Computed values

- KMg2BO3Br2 (R32): MS1 unit cell volume (hexagonal axes) 634.6 Å³, number of formula units Z 3
- Ba2Ge (Pnma): PET-MAD-S 1.6 (machine-learned potential) unit cell volume 466.3 Å³, number of atoms in the cell 12
- Nb2Se (P4/nmm): GFN1-xTB (tight binding) (remark: doubtful: it relaxed to a cell whose proportions differ from the given one's by over 8%) unit cell volume (Z = 2) 104.3 Å³
- BC8 germanium: LDA unit cell volume (16 atoms) 326.1 Å³
- Hf2TiN (Immm): LDA unit cell volume 123.8 Å³, number of atoms in the cell 8
- TlMgSbBr6 (P312): PET-OMat-S (machine-learned potential) unit cell volume 330.7 Å³, number of formula units Z 1
- AgAlGeS4 (I-4): LDA unit cell volume (Z = 2) 296.0 Å³
- Lu2ZnHfO6 (Cmc21): r²SCANh unit cell volume (Z = 4) 476.8 Å³
- Zr2TiN (Immm): PET-MAD-S 1.6 (machine-learned potential) unit cell volume (Z = 2) 136.6 Å³
- cubic perovskite CsYbCl3 (Pm-3m): BLYP+D3(BJ) unit cell volume (5 atoms) 158.9 Å³
- Na3RhO4 (P2/c): r2SCAN unit cell volume (Z = 2) 183.8 Å³
- KCuP (P-6m2): PBE unit cell volume (Z = 1) 69.60 Å³
- hcp Y (P63/mmc): PBEsol unit cell volume 62.62 Å³, number of atoms in the cell 2
- LiMgPtAl (F-43m): r2SCAN unit cell volume (Z = 4) 238.1 Å³
- InSc3O6 (Cm): PBEsol unit cell volume 245.4 Å³, number of atoms in the cell 20
- IrPS (Pmn21): r2SCAN unit cell volume (Z = 2) 93.90 Å³
- NaLuO2 (C2/c): r2SCAN unit cell volume (Z = 8) 411.5 Å³, volume per atom 12.86 Å³
- Ru4Al3Ge (Im-3m): PBEsol unit cell volume (16 atoms) 210.6 Å³, volume per atom 13.16 Å³
- Ti5Ga (Cmmm): r²SCAN+SOC unit cell volume 198.6 Å³, number of atoms in the cell 12
- LuLaRu6Si4 (P6/mmm): PBE unit cell volume 197.7 Å³, number of atoms in the cell 12, volume per atom 16.48 Å³
- In3Ga4P6As (R3m): HSE06 unit cell volume (hexagonal axes, 42 atoms) 966.0 Å³, volume per atom 23.00 Å³
- Rb2KCuF6 (I4/m): r2SCAN unit cell volume 335.4 Å³, number of atoms in the cell 20
- bct Si (I4/mmm): CHGNet 0.3.0 (machine-learned potential) unit cell volume 172.4 Å³, number of atoms in the cell 8, volume per atom 21.54 Å³
- La6P4TeSe (C2/m): r²SCAN+SOC unit cell volume 695.2 Å³, number of formula units Z 2
- LuSbSe (I4/mmm): r2SCAN unit cell volume (Z = 4) 293.3 Å³
- CsKSnCl6 (F-43m): MACE-MPA-0 (machine-learned potential) unit cell volume (Z = 4) 1161 Å³
- Be2In3Al2Si2N9 (Pna21): r2SCAN unit cell volume (72 atoms) 776.2 Å³
- In3Al2GaP6 (C2/m): r2SCAN unit cell volume 444.3 Å³, number of atoms in the cell 24, volume per atom 18.51 Å³
- SrCd5Se6 (C2/m): PBEsol unit cell volume 562.3 Å³, number of formula units Z 2
- W7Al (P4/mmm): r2SCAN unit cell volume (Z = 1) 125.9 Å³
- TiZnCu (P6/mmm): PBEsol unit cell volume 162.9 Å³, number of atoms in the cell 12
- In3AlSb4 (P4/mmm): MS-B86bl unit cell volume 215.9 Å³, number of formula units Z 1